SnSi5N8 (space group I-4) by PET-OMAD-S (machine-learned potential) => K0 231 GPa
SrCdAsI (space group R-3m), sheet, 1L by HSE12 => valence band maximum below the vacuum level 6.07 eV
YbRh2Ge2 (space group I4/mmm) by DFT-r2SCAN => Rh-site Vzz -0.55 ×10²¹ V/m², ηQ(Rh) 0.00, Ge-site Vzz 3.78 ×10²¹ V/m², ηQ(Ge) 0.00, magnitude of the Ge quadrupole coupling constant 17.9 MHz, frequency of the uppermost Ge NQR line 2.98 MHz
amorphous Co59Ni22Hf19 by DFT-r2SCAN (remark: a learned potential made the glass; some cells are partly ordered) => phonon heat capacity Cv(500 K) in the harmonic approximation 0.298 J/g·K, phonon heat capacity Cv(600 K) in the harmonic approximation 0.300 J/g·K
Ag3InF6 (space group P21/c) by an optimally tuned hybrid (PBE-based, with a spin-orbit correction) => calculated Eg,dir − Eg,fund (OT hybrid functional) 0.00 eV
Ge3SiO8 (space group P3221), O 1s core level, reference: IrO2, in space group 136 by DFT-r2SCAN => core-electron binding energy (CEBE) measured from the VB top 528.90 eV, core-level shift -1.10 eV, core-level shift excluding final-state screening -3.74 eV, final-state contribution to the core-level shift 2.64 eV
EuIrP (space group P213) by DFT-r2SCAN => Eu 5d electron count per atom (filled states) 1.7, Eu 4f electron count per atom (filled states) 6.8, band center ε_4f − EF of occupied Eu states -0.27 eV, Ir 5d electron count per atom (filled states) 8.1, band center ε_5d − EF of occupied Ir states -3.01 eV, P 3p electron count per atom (filled states) 3.5
Ca3Ni7Al2 (space group R-3m) by DFT-r2SCAN => Al-site Vzz -2.80 ×10²¹ V/m², ηQ(Al) 0.00, magnitude of the Al quadrupole coupling constant 9.91 MHz, frequency of the uppermost Al NQR line 2.97 MHz
Sc2TeSe2 (space group Immm) by PBEsol, with the gap widened to HSE06's => electronic dielectric constant with a scissor shift to the HSE06 band gap 10.3, static relative permittivity εr with the bandgap opened to match HSE06 22.5
ZrTi2HfO8 (space group Cmmm) by DFT-HSE06 => density ρ 5.976 g/cm3, average nearest-neighbor distance 1.982 Å, lattice constant a 6.613 Å, unit-cell parameter b 6.686 Å, lattice parameter c 6.202 Å, Hf-site bond length averaged over the 6 nearest neighbours 2.063 Å
MgZr6N (space group P-1) by DFT-r2SCAN => Zr-4d N(EF) per eV per Zr atom 0.84, N-2p N(EF) per eV per N atom 0.067
Ba2FeInO5 (space group Cmc21) by r2SCAN+U => average on-site force constant of Ba 110 N/m, average on-site force constant of Fe 313 N/m, average on-site force constant of In 224 N/m, average on-site force constant of O 140 N/m